Calculated properties

Calculations on K5PdO2I [P4/mmm] with r²SCAN+rVV10 yield an E$_{form}$ of -1.2 eV/atom.
With DFT (r2SCAN), we obtain for monoclinic ZrMoGa$_{3}$ [Cc] (nonmagnetic calculation) an E$_{form}$ of -0.3 eV/atom.
With hybrid DFT (HSE06), we obtain for monoclinic Ga$_{3}$AlP$_{3}$N [Pm] an E$_{form}$ of -0.5 eV/atom.
With DFT (r2SCAN), we obtain for hexagonal ScInS$_{2}$ [P6$_{3}$/mmc] an E$_{form}$ of -1.5 eV/atom.
With DFT (r2SCAN), we obtain for hexagonal Ti$_{10}$Ge$_{3}$Si$_{3}$ [P$\bar{6}$2m] an E$_{form}$ of -0.8 eV/atom.
Calculations on monoclinic AgNb$_{3}$O$_{8}$ [P2$_{1}$/c] with DFT (r2SCAN) yield an E$_{form}$ of -2.6 eV/atom.
With DFT-PBEsol, we obtain for cubic Li$_{2}$AgAu [Fm$\bar{3}$m] an E$_{form}$ of -0.4 eV/atom.
With r²SCAN+rVV10, we obtain for monoclinic UCI [C2/m] an E$_{form}$ of -0.7 eV/atom.
With MACE-MPA-0 (machine-learned potential), we obtain for hexagonal VIrSi [P$\bar{6}$2m] an E$_{form}$ of -0.6 eV/atom.
Calculations on monoclinic PbCd$_{3}$Te$_{4}$ [Cm] with WC (remark: doubtful: it includes the strain energy of another functional's geometry) yield an E$_{form}$ of -0.3 eV/atom.
With revPBE, we obtain for alpha-ThC$_{2}$ [C2/c] an E$_{form}$ of -0.2 eV/atom. In the lab, it shows a formation enthalpy of -117 kJ/mol, or -0.404 eV/atom (α, monoclinic).
With DFT (r2SCAN), we obtain for cubic Nb$_{6}$RuIr [Pm$\bar{3}$] an E$_{form}$ of -0.4 eV/atom.
With r²SCAN+rVV10, we obtain for monoclinic Cs$_{7}$Fe$_{4}$S$_{8}$ [Cc] an E$_{form}$ of -1.1 eV/atom.
With DFT (LDA), we obtain for NbPd4 [I4/m] (remark: doubtful: it includes the strain energy of another functional's geometry) an E$_{form}$ of -0.4 eV/atom.
Calculations on tetragonal VAs [I4$_{1}$md] with DFT (r2SCAN) yield an E$_{form}$ of -0.5 eV/atom.
With PET-OMat-S (machine-learned potential), we obtain for monoclinic MgScCuTe$_{3}$ [P2$_{1}$/m] an E$_{form}$ of -0.7 eV/atom.
Calculations on a disordered solid solution of Ti$_{0.077}$Si$_{0.923}$C [F$\bar{4}$3m] with DFT (r2SCAN) yield an E$_{form}$ of -0.3 eV/atom.
With r²SCAN+rVV10, we obtain for rhombohedral Mg$_{7}$InBi$_{6}$ [R3] an E$_{form}$ of -0.2 eV/atom.
Calculations on trigonal InMnGaCl$_{6}$ [P312] with MS2 yield an E$_{form}$ of -1.1 eV/atom.
With DFT (r2SCAN), we obtain for trigonal NaZr$_{6}$N$_{3}$S$_{6}$ [P$\bar{3}$1m] an E$_{form}$ of -1.8 eV/atom.
With SCAN, we obtain for cubic HfAuCuZn [F$\bar{4}$3m] an E$_{form}$ of -0.4 eV/atom.
With DFT (r2SCAN), we obtain for hexagonal YCu$_{2}$Al$_{3}$ [P6/mmm] an E$_{form}$ of -0.5 eV/atom.
Calculations on monoclinic Pb$_{2}$Sn$_{2}$Se$_{2}$STe [Cm] with DFT (LDA) (remark: doubtful: it includes the strain energy of another functional's geometry) yield an E$_{form}$ of -0.4 eV/atom.
With DFT (r2SCAN), we obtain for tetragonal LiCu$_{2}$Sb [I4/mmm] an E$_{form}$ of -0.1 eV/atom.